{"compound": "Mg3PAs", "space_group": "Cmme, No. 67", "method": "DFT-PBEsol", "volume of the conventional unit cell (20 atoms) [Å³]": 447.5}
{"compound": "In5Sn intermetallic", "space_group": "Cmmm, No. 65", "method": "DFT-r2SCAN", "conventional cell volume (Z = 2) [Å³]": 317.8, "volume per atom [Å³]": 26.48}
{"compound": "ZrTeSe2S2", "space_group": "P-1, No. 2", "method": "r2SCAN+D3(BJ)", "volume of the conventional unit cell (Z = 2) [Å³]": 304.1}
{"compound": "MoReTe4", "space_group": "P-6m2", "method": "r2SCAN+rVV10", "volume of the conventional unit cell (6 atoms) [Å³]": 156.7, "volume per atom [Å³]": 26.12}